First-principles data

At the r²SCAN level, K$_2$Ti$_2$O$_5$ (potassium dititanate) (space group C2/m) shows a V/N of 15.6 A^3/atom.

According to r2SCAN+rVV10, Sr$_6$RhPt (space group Amm2) has a spectral reflectance R(λ) at 450 nm of 46 %, a spectral reflectance R(λ) at 550 nm of 52 %, a spectral reflectance R(λ) at 633 nm of 54 % and a spectral reflectance R(λ) at 650 nm of 55 %.

According to optPBE-vdW, AlGeSb (space group P$\bar{3}$m1) has a V/N of 28.9 A^3/atom.

According to r²SCAN, La$_3$Pt$_2$Zn$_4$ (space group C2/m) has an interband part of Im ε(ω) at a photon energy of 3 eV of 7.7 and an interband part of Im ε(ω) at a photon energy of 5 eV of 5.9.

At the r2SCAN+U level, LaV(PO$_4$)$_2$ (space group C2/m) shows a V$_{zz}$(La) of -20.2 ×10²¹ V/m², an asymmetry parameter of the electric field gradient at La of 0.03, a magnitude of e²qQ/h at the La site of 100 MHz, a position of the highest-frequency peak in the lanthanum NQR spectrum of 21.5 MHz, a V$_{zz}$(V) of -8.46 ×10²¹ V/m² and an asymmetry parameter of the electric field gradient at V of 0.49.

According to r2SCAN+rVV10, Tl4HgBr6 (space group P4/mnc) has a pressure coefficient of the band gap dE_g/dP of -132 meV/GPa, a calculated band gap volume deformation potential of 2.97 eV, a calculated derivative of the smallest direct gap with respect to ln V of 2.97 eV and an incompressibility K of 22.4 GPa.

At the HSE level, UNa$_{2}$RbBr$_{6}$ (space group R3) shows a largest sphere-integrated U moment magnitude of 2.79 Bohr magnetons.

At the r²SCAN level, WNi$_6$Cu (space group P4/mmm) (remark: metallic, and in good metals electrons carry most of the heat) shows a Pugh's ratio B/G of 2.34, a longitudinal wave speed c$_L$ of 5.75 km/s, a transverse sound velocity of 3.00 km/s, a mean sound speed of 3.36 km/s, a Θ$_D$ of 448 K and a minimum lattice thermal conductivity of 1.3 W/m-K.

According to r2SCAN+U, Y$_2$MgVO$_6$ (space group P2$_1$/c) has an elastic stiffness constant C$_{46}$ of -2.9 GPa.

According to r²SCAN, PrPdGa (space group Pnma) has a V/N of 21.2 A^3/atom.

At the r²SCAN level, K$_2$ZrNb$_6$Cl$_{18}$ (space group R$\bar{3}$) shows a n(Cl 3p) per atom summed over filled states of 5.4 and a centre of gravity of the occupied Cl 3p states with respect to the top of the valence band of -5.56 eV.

According to r²SCAN, Zr$_2$Fe$_2$Al (space group Cmmm) has a Re(ε) at 633 nm of 2.7 and an ε″(633 nm) of 28.

According to r2SCAN+rVV10 with HSE06 band edges, R-3m CdCl2(0001) on I-42m Ag2BaGeS4(100) has a valence band offset of CdCl$_2$ with respect to Ag$_2$BaGeS$_4$ of -3.54 eV and a conduction band offset of CdCl$_2$ with respect to Ag$_2$BaGeS$_4$ of -0.310 eV.

At the r²SCAN level, B migration by the interstitial mechanism in HfO2 (space group Pca21) (polar orthorhombic, charge -1) shows an energy barrier for migration along [1 0 0] of 1.21 eV, an upper-bound migration energy E$_m$ parallel to the (0 1 0) plane of 1.71 eV and an upper bound on the 3D migration barrier of 2.22 eV.

At the r²SCAN level, the (02-21) surface of Li(O2)4 (space group R-3m) (ending in 3 O (out of 4 O) over 3 O (out of 4 O) and Li) shows a work function φ of 4.99 eV.

According to r²SCAN, the (110) surface plane of Ni$_4$Al$_3$Ge (space group Im$\bar{3}$m) (no spin) has a surface energy per unit area of 1.40 J m-2.

At the r²SCAN level, LiGe$_2$N$_3$ (space group Cmc2$_1$) shows an energy above the convex hull of 0.0 meV per atom, a cohesive energy of 4.40 eV/atom and a ρ of 4.86 g/cc.

At the r2SCAN+rVV10 level, RbCu$_2$AuS$_2$ (space group C2/m) shows a Cu–S nearest-neighbor distance of 2.16 Å, an Au–S nearest-neighbor distance of 2.36 Å and a Rb–S nearest-neighbor distance of 3.38 Å.

At the r²SCAN level, β-hexaboron monoxide shows an averaged B self-IFC of 414 N/m and an averaged O self-IFC of 440 N/m.

At the r²SCAN level, LiSi$_2$P$_3$ (space group Imm2) (+2.25% shear strain between [001] and [100]) shows an energy relative to the unstrained structure of 1.408 meV per atom and a shear component of the stress tensor of 1.051 GPa.

According to HSE, VMo2S4 (space group C2/m) has a conduction-band effective mass of 0.94 m0.

According to r²SCAN, Y$_4$Pt$_5$Cu (space group C2/m) has a V/N of 20.2 A^3/atom.

According to r²SCAN, Y$_6$Ru$_5$Pd (space group Immm) has a resistivity × MFP, worst axis of 13.8 ×10⁻¹⁶ Ω m².

According to r²SCAN, ScCu$_2$Si$_2$ (space group I4/mmm) has a V/N of 14.5 A^3/atom.

According to r2SCAN+rVV10, TbMg(110) [Pm$\bar{3}$m] on LiO(11$\bar{2}$0) [P6$_3$/mmc] has a closest atomic contact across the interface of 1.93 Å and an interface dipole of 1.37 eV.

According to r²SCAN, HfPd3Au2 (space group Cmmm) has a bulk modulus of 175 GPa.

According to r²SCAN, InGaAsBi (space group P$\bar{4}$m2) has a V/N of 30.1 A^3/atom.

At the r2SCAN with HSE06 band edges level, the $\mathrm{Li_{Zn}}$ defect in Cd$_4$ZnS$_5$ (space group R3m) shows a (+/0) level relative to the valence band maximum of 0.16 eV, a (+/0) level's depth below the conduction band minimum of 2.04 eV, a (0/−) level relative to the valence band maximum of 0.35 eV and a (0/−) level's depth below the conduction band minimum of 1.84 eV.

According to r²SCAN, La$_2$CoIr$_4$P$_3$ (space group P$\bar{4}$m2) has a 5d-projected local density of states at the Fermi level per eV per lanthanum atom of 0.43, a 4f-projected local density of states at the Fermi level per eV per lanthanum atom of 0.094, a 3d-projected local density of states at the Fermi level per eV per cobalt atom of 0.87, a 5d-projected local density of states at the Fermi level per eV per iridium atom of 0.37 and a 3p-projected local density of states at the Fermi level per eV per phosphorus atom of 0.17.

According to HSE, MnFe$_2$Ni (space group R$\bar{3}$m) has a calculated bandgap energy of 0.00 eV.

According to r2SCAN+U, CaMoSbO$_6$ (space group C2/c) has a conduction-band effective mass of 2.70 m0.

According to r²SCAN, EuSnSi$_3$O$_9$ (space group P$\bar{6}$c2) has a conduction-band effective mass of 0.65 m0.